Measurements on Fe3O4 (Fd-3m) find an ordered moment of 4 μB (powder, for Fe, 298 K, A (tetrahedral) site, room temperature uncertain) and a saturation magnetisation of 0.603 T (bulk value). r2SCAN+U gives ferroferric oxide [C2/c] a maximum local magnetic moment of 3.90 μ_B, a μ$_{0M}$ of 0.93 T and an energy advantage of parallel spin alignment over the best alternative arrangement of -99 meV per magnetic atom. r2SCAN gives MgHoO3 [Pnma, #62] (remark: 4f moments left out) a maximum local magnetic moment of 0.41 μ_B, a μ$_{0M}$ of 0.20 T and an energy advantage of parallel spin alignment over the best alternative arrangement of 1 meV per magnetic atom.